[r2SCAN+SOC] CaTaP2 (R-3m): volume per atom = 19.2 Å^3/atom
[r2SCAN+rVV10] triclinic NbS3, (100) surface, top layer S, then S and Nb: directionally averaged tensile surface stress = 0.5 N/m
[HSE] rock-salt RbBr (Fm-3m, No. 225): clamped-ion dielectric permittivity ε(∞) = 2.42, refractive index = 1.56, birefringence = 0.000, sub-bandgap reflectance = 0.047, electronic part of the polarisability (αel) = 6.17 Å³ per formula unit [measured: electronic permittivity = 2.3 (NaCl type, infrared reflectivity oscillator fit), refractive index = 1.553 (single crystal, at 589 nm, 298 K)]
[r2SCAN+rVV10] La3C2Br3 (C2221, No. 20): n(Br 4p) per atom summed over filled states = 5.3, centre of gravity of the occupied Br 4p states with respect to the Fermi energy = -5.36 eV
[HSE] melt-quenched amorphous (SiO2)0.907(Al2O3)0.066(Ta2O5)0.027 (remark: a learned potential made the glass): computed band gap Eg including band-tail states = 5.438 eV
[r²SCAN] Sc4PdPt2Au (R-3m): elastic stiffness C11 = 194 GPa, elastic stiffness C12 = 107 GPa, elastic stiffness C13 = 104 GPa, elastic stiffness C33 = 185 GPa, elastic stiffness C44 = 41.7 GPa, elastic stiffness C14 = -4.3 GPa
[r²SCAN] LaNi3In6 (Pmmn, No. 59): bulk modulus K = 85 GPa
[r2SCAN+rVV10] CsAg2SnCl8 (P-1, No. 2): zz component of the Cs electric-field-gradient tensor in its principal axis system = -4.27 ×10²¹ V/m², cesium electric field gradient (EFG) asymmetry parameter = 0.71, magnitude of the Cs quadrupole coupling constant = 0.354 MHz, highest zero-field quadrupole resonance frequency of the Cs nuclei = 0.072 MHz, zz component of the Ag electric-field-gradient tensor in its principal axis system = 3.73 ×10²¹ V/m², silver electric field gradient (EFG) asymmetry parameter = 0.92
[r2SCAN+rVV10 with HSE06 band edges] K2LiInAs2 (Cmce, No. 64), point defect In_Li (remark: further charges may be stable): transition level ε(+/2+) measured from the VBM = 1.14 eV, transition level ε(+/2+) measured down from the CBM = 0.27 eV, transition level ε(0/+) measured from the VBM = 1.32 eV, transition level ε(0/+) measured down from the CBM = 0.10 eV
[r2SCAN+rVV10 shifted to the HSE06 gap] LaAgSe2 (Pm, No. 6): computed offset of the absorption onset above the band gap = 0.91 eV, direct optical absorption onset E_onset at 10 μm⁻¹ = 2.31 eV, linear absorption coefficient (direct transitions, 589 nm) = 6.3 per μm, maximum theoretical PV efficiency for a 0.5-micrometer-thick absorber (direct absorption only) = 8.4 %
[r²SCAN] Hf3CAs (Cmcm, No. 63): shear elastic modulus = 104 GPa, Young's modulus = 260 GPa, Poisson's ratio = 0.25, crystal density = 12.5 g/cm³, bulk modulus = 169 GPa, universal elastic anisotropy index = 0.43
[HSE] K3AgZr2Se6 (C2/m, No. 12): computed minimum direct energy gap = 2.03 eV, computed band gap with SOC = 1.96 eV
[r2SCAN+rVV10] Hg5Cd12GeSe6S12 (Cm, No. 8): shear elastic modulus = 14 GPa, Young's modulus = 40 GPa
[r2SCAN with HSE06 band edges] alpha-ZnP2O6, point defect H_i, Δμ at the growth limit of lowest defect ΔHf: defect formation energy of the +1 charge state for EF at the valence band edge = -2.35 eV, defect formation energy of the -1 charge state for EF at the valence band edge = 7.10 eV
[r²SCAN] NaGeO(AsO4) (C2/c, No. 15), temp. 600 K: median free path of the heat carriers = 8.8 nm, median heat-carrier speed = 3.4 km/s, median τ of heat-carrying phonons = 2.3 ps
[r2SCAN+rVV10] melt-quenched amorphous ZnO–In2O3–Ga2O3 (78.8 mol% ZnO, 18.2 mol% In2O3, 3 mol% Ga2O3) (remark: a learned potential made the glass): volumetric mass density = 6.04 g/cm³